First-principles data

intermetallic LuAuPd$_{4}$ (space group F$\bar{4}$3m) | DFT (PBEsol) | min. optical phonon freq. at Γ (imag. as negative): 47.37 1/cm
lithium ytterbium iridium oxide LiYb$_{2}$IrO$_{6}$ (space group P2$_{1}$/c) | DFT (r2SCAN) | magnitude of the spin contribution to the ytterbium magnetic moment in the presence of SOC: 0.75 Bohr magnetons | magnitude of the spin contribution to the iridium magnetic moment in the presence of SOC: 0.77 Bohr magnetons | magnitude of the spin contribution to the oxygen magnetic moment in the presence of SOC: 0.11 Bohr magnetons
ScHCl (space group R$\bar{3}$m), neutral Cl self-interstitial, 24 atoms/cell | optB88-vdW | density of states N(E) averaged over approximately E$_{F}$ ± 0.4 eV: 0.340 states/eV per atom
ytterbium iron aluminum silicide Yb$_{5}$Fe$_{4}$Al$_{17}$Si$_{6}$ (space group P4/mmm) | DFT (r2SCAN) | shortest Fe–Si bond length: 2.34 Å | shortest Fe–Al bond length: 2.53 Å | Al–Al nearest-neighbor distance: 2.54 Å | shortest Yb–Si bond length: 2.86 Å | shortest Yb–Al bond length: 2.89 Å
cesium barium lead fluoride Cs$_{2}$BaPbF$_{6}$ (space group Fm$\bar{3}$m) | DFT (r2SCAN) | energy offset between the first and second valence bands: 2.08 eV
BiTeO4 (space group C2), Cl on O's site, site 4c at 0.1 0.3 0.36, in the growth that favours it most | r2SCAN with HSE06 band edges | formation energy with the Fermi level at midgap: 1.66 eV
intermetallic BaPdZn$_{2}$Ga (space group P4/mmm) | DFT (r2SCAN) | electric field gradient V$_{zz}$ at Ga: -16.2 ×10²¹ V/m² | asymmetry parameter of the electric field gradient at Ga: 0.00 | magnitude of C$_{Q}$(Ga): 67.0 MHz | highest ν$_{NQR}$(Ga): 33.5 MHz
copper platinum oxide Cu$_{2}$PtO$_{5}$ (space group C2/c) | r2SCAN+U | theoretical bandgap energy: 0.00 eV
MoN (space group P63/mmc) | DFT (r2SCAN) | superconducting energy gap: 1.4 meV | superconducting gap spread: 57 % | London penetration depth λ$_{L}$: 38 nm | coherence length: 61 nm | renormalized Sommerfeld coefficient γ$_{0}$(1 + λ$_{ep}$): 2.8 mJ/(K² mol of formula units) | DOS at E$_{F}$ summed over both spin channels: 0.34 per eV per atom
intermetallic Nb$_{2}$VIr (space group Ama2) | DFT (r2SCAN) | real part of the dielectric function at 633 nm: -4.6 | imaginary part of the relative permittivity at 633 nm: 40
AgBiSBr2 (space group Cmcm) | r2SCAN+rVV10 | occupied S 3p band centre relative to the VBM: -3.36 eV | Br 4p orbital occupancy per atom: 5.4 | occupied Br 4p band centre relative to the VBM: -3.20 eV
KNdP$_{4}$O$_{12}$ (potassium neodymium tetraphosphate) (space group P2$_{1}$) | r2SCAN0 (remark: 4f levels left out) | theoretical minimum direct band gap: 8.60 eV
ScMn4B4 (space group P42/n) | DFT (r2SCAN) | magnetic moment on the scandium atom: -0.10 Bohr magnetons | magnetic moment on the manganese atom: 1.29 Bohr magnetons | magnetic moment on the boron atom: -0.08 Bohr magnetons
calcium hafnium titanium oxide Ca$_{2}$HfTiO$_{6}$ (space group P2$_{1}$/c), p-type carriers | r2SCAN with spin–orbit coupling | S (900 K, doping 1e+18 cm⁻³): 888 μV K⁻¹ | S (900 K, doping 1e+19 cm⁻³): 689 μV K⁻¹ | S (900 K, doping 1e+20 cm⁻³): 492 μV K⁻¹ | S (900 K, doping 1e+21 cm⁻³): 301 μV K⁻¹
strontium copper oxide SrCu$_{3}$O$_{4}$ (space group Cmmm), under uniaxial strain of -1.5% in the [010] direction, other dimensions fixed | MACE-MPA-0 (machine-learned potential) | min. optical phonon freq. at Γ (imag. as negative): 86.70 1/cm
strontium indium iridium oxide Sr$_{2}$InIrO$_{6}$ (space group Fm$\bar{3}$m) | hybrid DFT (HSE06) | theoretical minimum direct band gap: 1.32 eV
intermetallic TiCuSn (space group P6$_{3}$mc) | DFT (r2SCAN) | magnitude of C$_{Q}$(Cu): 2.04 MHz | highest ν$_{NQR}$(Cu): 1.03 MHz | electric field gradient V$_{zz}$ at Sn: 8.51 ×10²¹ V/m² | asymmetry parameter of the electric field gradient at Sn: 0.02
intermetallic CuAg$_{14}$In (space group Amm2) | DFT (r2SCAN) | plasma frequency ω$_{p}$: 7.27 eV | rms band velocity at the Fermi level: 11.6 ×10⁵ m/s | ρ$_{0λ}$ product: 11.4 ×10⁻¹⁶ Ω m² | minimum unscreened plasma frequency: 7.10 eV | ħω_p (max): 7.44 eV | ρ × λ (best axis): 11.0 ×10⁻¹⁶ Ω m²
potassium indium vanadium oxide K$_{3}$InV$_{2}$O$_{8}$ (space group P$\bar{3}$m1) | DFT (r2SCAN) | r²SCAN energy gap without spin-orbit interaction: 3.89 eV
tetragonal Co2CeP2 (space group I4/mmm) | DFT (r2SCAN) | interband imaginary permittivity ε″ at 3 eV: 13 | interband imaginary permittivity ε″ at 5 eV: 9.7
davanite (K$_{2}$TiSi$_{6}$O$_{15}$) | DFT (r2SCAN) | ion-clamped dielectric constant: 2.70 | ε$_{ionic}$: 5.16 | index of refraction (n): 1.64 | birefringence magnitude: 0.049 | reflectance R (hν < E$_{g}$): 0.059 | electronic polarizability: 27.5 Å³ per formula unit; vs expt.: refractive index = 1.623 (davanite, at 589 nm, least principal value)
Tl2V8O21 (space group C2/m) | hybrid DFT (HSE06) | theoretical minimum direct band gap: 2.56 eV | theoretical energy gap including spin-orbit interaction: 2.20 eV | theoretical minimum vertical band gap in the presence of SOC: 2.56 eV
Cd$_{3}$Hg$_{2}$Se$_{2}$Te$_{3}$ (space group R3m) | DFT (PBEsol) | min. optical phonon freq. at Γ (imag. as negative): 16.81 1/cm
As2S3O12 (space group P21/c) | r2SCAN+rVV10 | B/G: 2.52 | longitudinal wave velocity: 3.45 km s⁻¹ | transverse acoustic velocity: 1.76 km s⁻¹ | mean acoustic wave velocity: 1.97 km s⁻¹ | Debye characteristic temperature: 246 K | κ$_{min}$: 0.68 W/(m K)
C$_{10}$H$_{8}$N$_{6}$O$_{7}$ (space group P$\bar{1}$) | r2SCAN+rVV10 | N 2p orbital occupancy per atom: 2.7 | occupied N 2p band centre relative to the VBM: -6.26 eV
lithium palladium rhodium oxide LiPdRhO$_{4}$ (space group Imma) | hybrid DFT (HSE06) | theoretical minimum direct band gap: 1.59 eV | theoretical energy gap including spin-orbit interaction: 1.58 eV
C$_{15}$H$_{16}$N$_{2}$O$_{5}$S (space group P$\bar{1}$) | r2SCAN with spin–orbit coupling | r2SCAN band gap with spin-orbit coupling: 3.47 eV
indium aluminum antimonide InAlSb$_{2}$ (space group P$\bar{4}$m2) | r2SCAN and r2SCAN+rVV10 | n (E ⊥ c): 3.463 | n (E ∥ c): 3.457
beryllium lead antimonide BePbSb$_{2}$ (space group I$\bar{4}$2d) | AM05 | volume per atom: 29.0 Å³/atom
Sc$_{4}$GeC$_{2}$As (space group P$\bar{6}$m2) | DFT (r2SCAN) | width of the hyperbolic region: 0.78 eV | avg. Im ε$_{inter}$ for λ from 800 to 2500 nm: 7.3
ZrPdGe (space group Pnma) | r2SCAN with spin–orbit coupling (remark: The undoped crystal's own electrons and holes change the coefficient by 10 μV/K or more up to 10²⁰ per cm³ at 300 K, up to 10²¹ at 600 K and up to 10²¹ at 900 K, and the second set's often at heavier doping and lower temperature too. Those values, of which some even have their sign reversed, hang on the overlap, and on giving electrons and holes the same relaxation time. HSE06 gives these bands no gap) | a-axis electrical conductivity per relaxation time σ/τ of the undoped material at 300 K: 14 ×10¹⁸ per Ω m s | a-axis electrical conductivity per relaxation time σ/τ of the undoped material at 600 K: 16 ×10¹⁸ per Ω m s | a-axis electrical conductivity per relaxation time σ/τ of the undoped material at 900 K: 21 ×10¹⁸ per Ω m s | undoped electrical conductivity over relaxation time along the b axis at 300 K: 24 ×10¹⁸ per Ω m s | undoped electrical conductivity over relaxation time along the b axis at 600 K: 30 ×10¹⁸ per Ω m s | undoped electrical conductivity over relaxation time along the b axis at 900 K: 37 ×10¹⁸ per Ω m s
h-yttrium indium oxide, Ho replacing Y, 2a (0, 0, 0), allowed μ$_{i}$ giving the lowest defect ΔH$_{f}$ | r2SCAN with HSE06 band edges (remark: further charges may be stable) | formation energy with the Fermi level at midgap: 0.12 eV